Compound, Space group, Theory, Remark, net magnetic moment [μB per formula unit]
ScIn₂I₇, "P1, #1", r2SCAN+rVV10, -, 0.00
FeCoPt₂, "Cmmm, #65", DFT-PBEsol, -, 5.55
KReCl₆, "C2/c, #15", DFT (r2SCAN), -, 2.0
WMn₂Ga, "Fm3̄m, #225", DFT (LDA), -, 0.53
Mg₂HgCdSe₄, "I4̄2m, #121", DFT (r2SCAN), -, 0.00
double perovskite Cs₂NaScBr₆, -, hybrid DFT (HSE06), -, 0.00
Mg₃ZnV₂O₈, "R3̄m, #166", PBEsol+SOC, another spin order may be lower, 2.00
FeTaO₄, "P2₁/c, #14", hybrid DFT (HSE06), not the ground state, 5.00
Na₃Cd₂OsO₆, "C2/m, #12", DFT (r2SCAN), -, 0.00
AlTe, "P6₃/mmc, #194", HSE06+D3, -, 0.00
Rb2HfTe3, C2/m, r2SCAN+rVV10, -, 0.00
Mn2Mo3O8, P63mc, DFT-PBEsol, -, 0.00